Calculated properties

compound	symmetry	functional	result
Ni5GeSi	P4/mmm	SevenNet-l3i5 (machine-learned potential)	volume of the unit cell (Z = 1) 82.47 Å³; volume per atom 11.78 Å³
Pb3ZrNb2O9	Pm	DFT-PBE	volume of the unit cell 211.1 Å³; number of atoms in the cell 15
SrTcPH	No. 129	DFT-r2SCAN	volume of the unit cell (Z = 2) 139.0 Å³
RbBaP	No. 194	LAK	volume of the unit cell 200.5 Å³; number of formula units Z 2
ordered Zn<sub>0.5</sub>Cd<sub>0.5</sub>S<sub>0.25</sub>Se<sub>0.5</sub>Te<sub>0.25</sub>	No. 38	MACE-MPA-0 (machine-learned potential)	volume of the unit cell 438.4 Å³; number of atoms in the cell 16
LiCaGdSn	F-43m	DFT-r2SCAN	volume of the unit cell (Z = 4) 426.1 Å³
Fe<sub>7</sub>Co	No. 229	DFT-PBE	volume of the unit cell 183.4 Å³; number of atoms in the cell 16
CuSc<sub>17</sub>Ir<sub>6</sub>O<sub>36</sub>	No. 1	DFT-r2SCAN	volume of the unit cell (Z = 1) 700.8 Å³